Simulation summary

r2SCAN+rVV10 run on CuRuO5 [P-1] finished: total spin moment per formula unit = 1.60 μB
DFT (r2SCAN) run on Zr6SnSi2 [Immm] finished: total spin moment per formula unit = 0.00 μB
PBEsol+SOC run on RhNi2Sn [P4/mmm] finished: total spin moment per formula unit = 0.43 μB
revTPSS run on LiVPO5 [Pnma] (remark: other calculations of this phase find no net moment) finished: total spin moment per formula unit = 1.00 μB
DFT (r2SCAN) run on EuZn2As2 [P-3m1] (remark: the magnetic order is undecided) finished: total spin moment per formula unit = 6.99 μB
r2SCAN+rVV10 run on LiMg6Ga2AlTe9 [C222] finished: total spin moment per formula unit = 0.00 μB
r2SCAN+rVV10 run on MnTi2Se6 [C2/m] finished: total spin moment per formula unit = 3.05 μB
DFT (r2SCAN) run on GaAl3O6 [P-1] finished: total spin moment per formula unit = 0.00 μB
r2SCAN+U run on ZnNiO2 [R-3m] finished: total spin moment per formula unit = 0.00 μB
DFT-PBEsol run on CrAu4 [I4/m] (remark: other calculations of this phase find no net moment) finished: total spin moment per formula unit = 3.79 μB
DFT (r2SCAN) run on olivine NaYGeO4 finished: total spin moment per formula unit = 0.00 μB
DFT (r2SCAN) run on Mg4OSe3 [Pmn21] finished: total spin moment per formula unit = 0.00 μB
DFT (r2SCAN) run on Y5Si3 [P63/mcm] finished: total spin moment per formula unit = 0.00 μB
PBEsol+SOC run on CeTiGe [I4/mmm] finished: total spin moment per formula unit = 0.98 μB
DFT (r2SCAN) run on Mo3CrC3 [P63/mmc] finished: total spin moment per formula unit = 1.5 μB
r2SCAN+rVV10 run on NaEu2Te3 [C2/c] finished: total spin moment per formula unit = 13.00 μB
DFT-PBEsol run on TlSc4Se3 [P63/mmc] finished: total spin moment per formula unit = 0.00 μB
r2SCANh run on Cd2B2O5 [Pc] finished: total spin moment per formula unit = 0.00 μB
r2SCAN+rVV10 run on KOsONBr5 [P-1] finished: total spin moment per formula unit = 0.00 μB
r2SCAN+rVV10 run on Hf2Pt2SnGe [P-4m2] finished: total spin moment per formula unit = 0.00 μB
DFT (r2SCAN) run on YRh6Si3P [P-6m2] finished: total spin moment per formula unit = 0.00 μB
r2SCAN+rVV10 run on SrCe2PuAs4 [P2/m] finished: total spin moment per formula unit = 4.26 μB
r2SCAN+U run on CaYNiTaO6 [P21] finished: total spin moment per formula unit = 0.00 μB
DFT-PBEsol run on Heusler MnNi2Sn [Fm-3m] finished: total spin moment per formula unit = 3.95 μB